Compound; Symmetry; System; Functional; S (600 K, doping 1e+18 cm⁻³) [μV K⁻¹]; S (600 K, doping 1e+19 cm⁻³) [μV K⁻¹]; S (600 K, doping 1e+20 cm⁻³) [μV K⁻¹]; S (600 K, doping 1e+21 cm⁻³) [μV K⁻¹]
WZrBaO6; P-31c; n-type carriers; HSE06 + SOC; -781; -583; -384; -186